Q: What does r²SCAN with HSE06 band edges give for a Cl dopant on an O site in α-pentalithium aluminate (site 8c at 0.23 0.24 0.75, in the growth that favours it most)?
A: The E_form at the VBM (q = +1) is -2.25 eV.